Simulation summary

HSE06 gives MnAu₃Ga in P2₁/m (NM calculation) a calculated band gap of 0.00 eV.

HSE06 predicts that a (110)-oriented MgCdSSe surface in P4/mmm (8.2 Å thick film) has a calculated band gap of 0.69 eV.